BeHgZnTe3 in Imm2 by DFT (PBEsol) → minimum optical phonon frequency ω_min at the Γ point (imaginary modes negative) 29.11 cm^-1
Cu1 Mn2 Zn6 in P6/mmm by r2SCAN meta-GGA → E_form -0.07 eV/atom